DFT results

| Crystal | Symmetry | Functional | Result |
|---|---|---|---|
| AlIn$_{2}$Ti$_{5}$ | I4/mmm | DFT (r2SCAN) | E_above_hull 11 meV atom⁻¹; E$_{coh}$ per atom 4.25 eV per atom; Fermi-level density of states 0.83 per eV per atom; band-structure Sommerfeld coefficient γ$_{band}$ 15.60 mJ/(mol K²); calculated density 5.72 g/cm^3 |
| BPt$_{2}$Rh | Pmmn | DFT (r2SCAN) | E_above_hull 73 meV atom⁻¹; E$_{coh}$ per atom 5.96 eV per atom; Fermi-level density of states 0.61 per eV per atom; band-structure Sommerfeld coefficient γ$_{band}$ 5.76 mJ/(mol K²); calculated density 16.01 g/cm^3; formation energy with SOC -0.191 eV per atom |
| IrMo$_{2}$Ti$_{8}$ | C2/m | DFT (r2SCAN) | E_above_hull 24 meV atom⁻¹; E$_{coh}$ per atom 5.34 eV per atom; Fermi-level density of states 0.99 per eV per atom; band-structure Sommerfeld coefficient γ$_{band}$ 25.7 mJ/(mol K²); calculated density 7.17 g/cm^3; formation energy with SOC -0.259 eV per atom |
| TiMnFeGa | F-43m | DFT (r2SCAN) | E_above_hull 37 meV atom⁻¹; E$_{coh}$ per atom 4.12 eV per atom; Fermi-level density of states 0.51 per eV per atom; band-structure Sommerfeld coefficient γ$_{band}$ 4.84 mJ/(mol K²); calculated density 6.93 g/cm^3 |
| yttrium nickelate (YNiO$_{3}$) | P6$_{3}$cm | r2SCAN+U | E_above_hull 126 meV atom⁻¹; Fermi-level density of states 0.04 per eV per atom; band-structure Sommerfeld coefficient γ$_{band}$ 0.50 mJ/(mol K²); calculated density 5.35 g/cm^3 |
| La2Cu4AuGa3 | P-4m2 | DFT (r2SCAN) | E_above_hull 65 meV atom⁻¹; E$_{coh}$ per atom 3.99 eV per atom; Fermi-level density of states 0.57 per eV per atom; band-structure Sommerfeld coefficient γ$_{band}$ 13.4 mJ/(mol K²); calculated density 8.35 g/cm^3; formation energy with SOC -0.457 eV per atom |
| Zr3GeCN | P-3m1 | DFT (r2SCAN) | E_above_hull 95 meV atom⁻¹; E$_{coh}$ per atom 6.78 eV per atom; Fermi-level density of states 0.32 per eV per atom; band-structure Sommerfeld coefficient γ$_{band}$ 4.50 mJ/(mol K²); calculated density 6.89 g/cm^3 |
| LaPd$_{4}$Sn$_{2}$ | I4/mcm | DFT (r2SCAN) | E_above_hull 19 meV atom⁻¹; E$_{coh}$ per atom 4.58 eV per atom; Fermi-level density of states 0.48 per eV per atom; band-structure Sommerfeld coefficient γ$_{band}$ 7.84 mJ/(mol K²); calculated density 9.51 g/cm^3; formation energy with SOC -0.741 eV per atom |
| H$_{6}$Li$_{3}$Tc | Pnnm | DFT (r2SCAN) | E_above_hull 39 meV atom⁻¹; E$_{coh}$ per atom 2.81 eV per atom; Fermi-level density of states 0.11 per eV per atom; band-structure Sommerfeld coefficient γ$_{band}$ 2.5 mJ/(mol K²); calculated density 2.86 g/cm^3 |
| Hf$_{2}$ScZr | R3m | DFT (r2SCAN) | E_above_hull 74 meV atom⁻¹; E$_{coh}$ per atom 5.55 eV per atom; Fermi-level density of states 1.31 per eV per atom; band-structure Sommerfeld coefficient γ$_{band}$ 12.40 mJ/(mol K²); calculated density 8.85 g/cm^3; formation energy with SOC 0.055 eV per atom |
| AgLa$_{2}$Pt$_{3}$Si$_{4}$ | P-4m2 | DFT (r2SCAN) | E_above_hull 10 meV atom⁻¹; E$_{coh}$ per atom 5.67 eV per atom; Fermi-level density of states 0.41 per eV per atom; band-structure Sommerfeld coefficient γ$_{band}$ 9.7 mJ/(mol K²); calculated density 9.66 g/cm^3; formation energy with SOC -1.019 eV per atom |
| Hf4TaC5 | R-3m | DFT (r2SCAN) | E_above_hull 12 meV atom⁻¹; E$_{coh}$ per atom 8.17 eV per atom; Fermi-level density of states 0.18 per eV per atom; band-structure Sommerfeld coefficient γ$_{band}$ 4.3 mJ/(mol K²); calculated density 13.02 g/cm^3; formation energy with SOC -1.025 eV per atom |
| WRh2Pt2 | C2/m | DFT (r2SCAN) | E_above_hull 49 meV atom⁻¹; E$_{coh}$ per atom 6.26 eV per atom; Fermi-level density of states 1.07 per eV per atom; band-structure Sommerfeld coefficient γ$_{band}$ 12.65 mJ/(mol K²); calculated density 17.69 g/cm^3; formation energy with SOC -0.215 eV per atom |
| As$_{3}$Ba | C2/m | r2SCAN+rVV10 | E_above_hull 0.0 meV atom⁻¹; E$_{coh}$ per atom 3.65 eV per atom; Fermi-level density of states 0.06 per eV per atom; band-structure Sommerfeld coefficient γ$_{band}$ 0.56 mJ/(mol K²); calculated density 5.48 g/cm^3 |
| HfTi2PtN | P4/mmm | DFT (r2SCAN) | E_above_hull 55 meV atom⁻¹; E$_{coh}$ per atom 6.56 eV per atom; Fermi-level density of states 0.49 per eV per atom; band-structure Sommerfeld coefficient γ$_{band}$ 5.80 mJ/(mol K²); calculated density 11 g/cm^3; formation energy with SOC -1.318 eV per atom |
| CaCd$_{2}$ | Imma | DFT (r2SCAN) | E_above_hull 0.0 meV atom⁻¹; E$_{coh}$ per atom 1.78 eV per atom; Fermi-level density of states 0.56 per eV per atom; band-structure Sommerfeld coefficient γ$_{band}$ 3.96 mJ/(mol K²); calculated density 5.62 g/cm^3 |
| Eu$_{2}$O$_{2}$S$_{2}$VZn | P3m1 | DFT (r2SCAN) | E_above_hull 222 meV atom⁻¹; E$_{coh}$ per atom 4.84 eV per atom; Fermi-level density of states 0.33 per eV per atom; band-structure Sommerfeld coefficient γ$_{band}$ 6.24 mJ/(mol K²); calculated density 5.81 g/cm^3 |
| VMn2Ru3 | P4/mmm | DFT (r2SCAN) | E_above_hull 0.0 meV atom⁻¹; E$_{coh}$ per atom 5.25 eV per atom; Fermi-level density of states 0.38 per eV per atom; band-structure Sommerfeld coefficient γ$_{band}$ 5.40 mJ/(mol K²); calculated density 9.51 g/cm^3 |
| Sc8Hf2Zr | C2/m | DFT (r2SCAN) | E_above_hull 88 meV atom⁻¹; E$_{coh}$ per atom 4.52 eV per atom; Fermi-level density of states 1.13 per eV per atom; band-structure Sommerfeld coefficient γ$_{band}$ 29.4 mJ/(mol K²); calculated density 5.05 g/cm^3; formation energy with SOC 0.081 eV per atom |
| ScTi$_{2}$Zr$_{6}$ | C2/c | DFT (r2SCAN) | E_above_hull 114 meV atom⁻¹; E$_{coh}$ per atom 5.18 eV per atom; Fermi-level density of states 1.10 per eV per atom; band-structure Sommerfeld coefficient γ$_{band}$ 23.31 mJ/(mol K²); calculated density 5.70 g/cm^3 |
| Co$_{2}$GaIn$_{4}$Zr$_{4}$ | P2/m | DFT (r2SCAN) | E_above_hull 33 meV atom⁻¹; E$_{coh}$ per atom 4.47 eV per atom; Fermi-level density of states 0.35 per eV per atom; band-structure Sommerfeld coefficient γ$_{band}$ 9.0 mJ/(mol K²); calculated density 7.76 g/cm^3 |
| LiRh$_{3}$Si$_{2}$ | P-3m1 | DFT (r2SCAN) | E_above_hull 0.0 meV atom⁻¹; E$_{coh}$ per atom 5.41 eV per atom; Fermi-level density of states 0.25 per eV per atom; band-structure Sommerfeld coefficient γ$_{band}$ 3.48 mJ/(mol K²); calculated density 8.46 g/cm^3 |
| Ca$_{3}$LaSn$_{12}$ | P4/mmm | DFT (r2SCAN) | E_above_hull 41 meV atom⁻¹; E$_{coh}$ per atom 3.49 eV per atom; Fermi-level density of states 0.39 per eV per atom; band-structure Sommerfeld coefficient γ$_{band}$ 14.7 mJ/(mol K²); calculated density 6.51 g/cm^3; formation energy with SOC -0.407 eV per atom |
| Al$_{2}$LiMgPd$_{2}$ | P-3m1 | DFT (r2SCAN) | E_above_hull 0.0 meV atom⁻¹; E$_{coh}$ per atom 3.82 eV per atom; Fermi-level density of states 0.24 per eV per atom; band-structure Sommerfeld coefficient γ$_{band}$ 3.42 mJ/(mol K²); calculated density 5.64 g/cm^3 |